DFT results

## ZrSi5C2Ge4 (Pm)
PET-MAD-S 1.6 (machine-learned potential) results
volume of the conventional unit cell: 204.9 Å³
number of atoms in the cell: 12

## triclinic C₇H₉NO₂S (P1)
SevenNet-0+D3(BJ) (machine-learned potential) results
cell volume (40 atoms): 366.6 Å³

## cubic PdS₂
PET-OMat-S (machine-learned potential) results
conventional cell volume (Z = 4): 210.7 Å³
volume per atom: 17.56 Å³

## orthorhombic HgCd₃O₄ (Pmn2₁)
r²SCAN results
cell volume: 265.1 Å³
number of formula units Z: 2

## W2Mo2SeTe7 (P3m1)
rev-vdW-DF2 results
cell volume V (12 atoms): 299.5 Å³

## orthorhombic GaAl₃P₂As₂ (Pmm2)
DFT-LDA results
unit cell volume: 169.5 Å³
number of formula units Z: 1

## rhombohedral ScTaP₂ (R3̄m)
MACE-MPA-0 (machine-learned potential) results
unit-cell volume (hexagonal axes): 200.3 Å³
number of atoms in the cell: 12

## rhombohedral La₂Sc (R32)
r²SCAN results
conventional cell volume (hexagonal axes): 591.2 Å³
number of atoms in the cell: 18